r²SCAN gives Gd2ThP3 (Immm) a 3p orbital population per P atom (occupied states) of 3.8 and a centre of gravity of the occupied P 3p states with respect to the Fermi energy of -2.88 eV.